First-principles data

Task: estimate the PET-OMAD-S (machine-learned potential) result for AlCu in P4/mmm (remark: doubtful: it relaxed to a cell whose proportions differ from the given one's by over 8%).
Answer: unit cell volume 25.96 Å³ and number of atoms in the cell 2

Q: What does r2SCAN give for Sc₄Bi₃S in Cmmm?
A: The unit cell volume is 396.0 Å³ and the number of formula units Z is 2.

Task: estimate the r2SCAN result for Li2CuBN2 in P-3m1.
Answer: volume of the conventional unit cell 70.02 Å³ and number of formula units Z 1

Task: estimate the PET-OMat-S (machine-learned potential) result for ScIn₃B₃ in R3m.
Answer: unit cell volume (hexagonal axes, 21 atoms) 444.9 Å³ and volume per atom 21.18 Å³

Q: What does r2SCAN give for Sn2SiGe2 in Imm2?
A: The cell volume is 536.2 Å³, the number of formula units Z is 4 and the volume per atom is 26.81 Å³.

Task: estimate the r2SCAN result for TaNi₂Zn in Fm3̄m.
Answer: conventional cell volume (Z = 4) 205.3 Å³ and volume per atom 12.83 Å³

Task: estimate the r2SCAN result for InSbSe in C2/m.
Answer: volume of the conventional unit cell (Z = 4) 378.2 Å³ and volume per atom 31.52 Å³

Q: What does HSE06+D3 give for NaN₃ in P4/mbm?
A: The unit cell volume is 101.4 Å³, the number of formula units Z is 2 and the volume per atom is 12.68 Å³.